DFT results

With PET-OMat-S+D3(BJ) (machine-learned potential), we obtain for HfZrO4 [P-4m2] a conventional cell volume of 66.99 Å³ and a number of atoms in the cell of 6. With r2SCAN, we obtain for AlGa$_3$U$_2$ [P6$_3$/mmc] a unit cell volume (12 atoms) of 229.2 Å³ and a volume per atom of 19.10 Å³. With r2SCAN, we obtain for Sn$_2$NiSc$_3$ [Pnma] a unit-cell volume of 508.3 Å³, a number of formula units Z of 4 and a volume per atom of 21.18 Å³. Calculations on C16H11N3O2 [P-1] with r²SCAN+rVV10 yield a unit cell volume (64 atoms) of 612.5 Å³ and a volume per atom of 9.570 Å³. Calculations on MoCu$_3$O$_6$ [P$\bar{1}$] with r2SCAN yield a unit-cell volume (Z = 2) of 234.4 Å³. Calculations on PrNi2In [Pmma] with r2SCAN yield a cell volume V (Z = 2) of 151.3 Å³. Calculations on TeSe [P2] with PET-OMat-S+D3(BJ) (machine-learned potential) yield a volume of the unit cell (Z = 3) of 171.7 Å³. With HSE06+D3(BJ), we obtain for CuSeO3 [P-1] (remark: not the ground state) a volume of the unit cell of 136.7 Å³ and a number of formula units Z of 2. Calculations on NaK$_3$I$_4$ [Pm$\bar{3}$m] with PBEsol yield a volume of the unit cell of 323.7 Å³ and a number of formula units Z of 1. Calculations on cubic boron nitride with PBEsol yield a unit cell volume (Z = 4) of 46.88 Å³. Calculations on AlCu$_2$BS$_4$ [I$\bar{4}$] with PBEsol yield a volume of the conventional unit cell (16 atoms) of 253.4 Å³. Calculations on CdMgS$_2$ [P4/mmm] with r2SCAN yield a cell volume V of 76.58 Å³ and a number of atoms in the cell of 4. With r²SCAN+U, we obtain for FeLa$_2$O$_5$ [Cmc2$_1$] a unit cell volume (Z = 4) of 405.4 Å³. Calculations on Ga$_3$Ni$_2$V [P4/mmm] with PBEsol yield a cell volume (Z = 1) of 74.47 Å³. Calculations on BiYLa [Fmmm] with SevenNet-0 (machine-learned potential) yield a cell volume V (24 atoms) of 748.9 Å³. Calculations on cubic perovskite yttrium monoaluminate with r2SCAN yield a cell volume V of 49.90 Å³, a number of atoms in the cell of 5 and a volume per atom of 9.979 Å³. With r²SCAN+rVV10, we obtain for Pd$_2$Te$_4$Se$_3$ [R3] a unit cell volume (hexagonal axes) of 639.9 Å³, a number of atoms in the cell of 27 and a volume per atom of 23.70 Å³. With revTPSS, we obtain for Al$_4$ZnPt$_4$Si$_3$ [R3m] a unit-cell volume (hexagonal axes, Z = 3) of 591.8 Å³. Calculations on Y$_3$O$_3$SeCl [R$\bar{3}$m] with vdW-DF-cx yield a unit cell volume (hexagonal axes, Z = 6) of 853.4 Å³ and a volume per atom of 17.78 Å³. Calculations on ZrTiO$_4$ (zirconium titanate) [I$\bar{4}$m2] with PBEsol+D3(BJ)-ATM yield a unit cell volume (12 atoms) of 151.1 Å³. With vdW-DF3-opt2, we obtain for As$_2$Se$_3$ (arsenic(III) selenide) [P$\bar{3}$m1] a unit cell volume (5 atoms) of 117.9 Å³ and a volume per atom of 23.58 Å³. Calculations on Ce$_4$PbNa$_4$Rb$_7$F$_{24}$ [P2] with r²SCAN+U yield a unit-cell volume (40 atoms) of 735.6 Å³. With r2SCAN, we obtain for Ti$_2$ScN$_3$ [P$\bar{3}$m1] a unit cell volume (Z = 1) of 60.11 Å³ and a volume per atom of 10.02 Å³. Calculations on cubic CsPbF3 [Pm-3m] with PET-MAD-S 1.6 (machine-learned potential) yield a unit-cell volume of 112.7 Å³ and a number of atoms in the cell of 5.